AgBiGeTe3 (Imm2) was studied in r2SCAN+rVV10, where its conventional cell volume (12 atoms) equals 339.6 Å³.
Within PBE, KLaGeS4 (P21) is found to have a conventional cell volume (14 atoms) of 392.6 Å³ and a volume per atom of 28.04 Å³.